Computed values

CaInTe2 (space group P4/mmm)
functional: r2SCAN+rVV10
elastic shear modulus: 20.3 GPa
modulus of elasticity: 52.9 GPa
Poisson ratio: 0.30
density: 5.47 g/cm³
bulk modulus −V(∂P/∂V): 44.4 GPa
elastic anisotropy index Aᵁ: 0.79

B$_{2}$BeC$_{2}$ (space group Pmmn)
functional: r2SCAN+rVV10
elastic shear modulus: 164 GPa
modulus of elasticity: 389 GPa

Nb7Ir2B10 (space group Cmmm)
functional: r2SCAN
elastic shear modulus: 154 GPa
modulus of elasticity: 393 GPa

Ag$_{6}$F$_{12}$In (space group R$\bar{3}$)
functional: r2SCAN
elastic shear modulus: 13.9 GPa
modulus of elasticity: 39.0 GPa
Poisson ratio: 0.40
density: 5.83 g/cm³
bulk modulus −V(∂P/∂V): 65.2 GPa
elastic anisotropy index Aᵁ: 0.20

double perovskite La$_{2}$LiO$_{6}$Sb
functional: r2SCAN
elastic shear modulus: 58 GPa
modulus of elasticity: 144 GPa

Mg$_{3}$Zr$_{2}$ (space group R$\bar{3}$m)
functional: r2SCAN
elastic shear modulus: 28.8 GPa
modulus of elasticity: 74.1 GPa
Poisson ratio: 0.29
density: 3.78 g/cm³
bulk modulus −V(∂P/∂V): 58.4 GPa
elastic anisotropy index Aᵁ: 3.7

Sc4P2SeS (space group I-4m2)
functional: r2SCAN
elastic shear modulus: 68.0 GPa
modulus of elasticity: 166 GPa
Poisson ratio: 0.22
density: 3.87 g/cm³
bulk modulus −V(∂P/∂V): 97.9 GPa
elastic anisotropy index Aᵁ: 0.39

As$_{6}$Sc$_{5}$Ti (space group C2/m)
functional: r2SCAN
elastic shear modulus: 64.3 GPa
modulus of elasticity: 158 GPa
Poisson ratio: 0.23
density: 5.03 g/cm³
bulk modulus −V(∂P/∂V): 97.1 GPa
elastic anisotropy index Aᵁ: 0.43

AuITe (space group P2$_{1}$/c)
functional: r2SCAN+rVV10
elastic shear modulus: 8.5 GPa
modulus of elasticity: 22.4 GPa
Poisson ratio: 0.31
density: 7.62 g/cm³
bulk modulus −V(∂P/∂V): 16.5 GPa
elastic anisotropy index Aᵁ: 3.0

LaGaN (space group Cmcm)
functional: r2SCAN
elastic shear modulus: 53.2 GPa
modulus of elasticity: 136 GPa
Poisson ratio: 0.28
density: 6.75 g/cm³
bulk modulus −V(∂P/∂V): 94.1 GPa

N$_{4}$NaTa$_{3}$ (space group P6$_{3}$/mmc)
functional: r2SCAN
elastic shear modulus: 94 GPa
modulus of elasticity: 243 GPa

GePtTm (space group Pnma)
functional: r2SCAN
elastic shear modulus: 60.3 GPa
modulus of elasticity: 158 GPa
Poisson ratio: 0.31
density: 12.9 g/cm³
bulk modulus −V(∂P/∂V): 137 GPa
elastic anisotropy index Aᵁ: 0.37

AlCo$_{2}$InMn$_{2}$Ni$_{2}$ (space group P$\bar{4}$m2)
functional: r2SCAN
elastic shear modulus: 91.9 GPa
modulus of elasticity: 232 GPa
Poisson ratio: 0.26
density: 7.99 g/cm³
bulk modulus −V(∂P/∂V): 161 GPa
elastic anisotropy index Aᵁ: 0.96

Sr2Ag2BiSb (space group P-6m2)
functional: r2SCAN+rVV10
elastic shear modulus: 29.6 GPa
modulus of elasticity: 73.2 GPa
Poisson ratio: 0.24
density: 6.94 g/cm³
bulk modulus −V(∂P/∂V): 42.3 GPa
elastic anisotropy index Aᵁ: 0.50

SeSn$_{2}$Te (space group R$\bar{3}$m)
functional: r2SCAN+rVV10
elastic shear modulus: 31.9 GPa
modulus of elasticity: 79.1 GPa
Poisson ratio: 0.24
density: 6.32 g/cm³
bulk modulus −V(∂P/∂V): 50.6 GPa
elastic anisotropy index Aᵁ: 2.1

B$_{10}$Ir$_{2}$Zr$_{7}$ (space group Cmmm)
functional: r2SCAN
elastic shear modulus: 179 GPa
modulus of elasticity: 427 GPa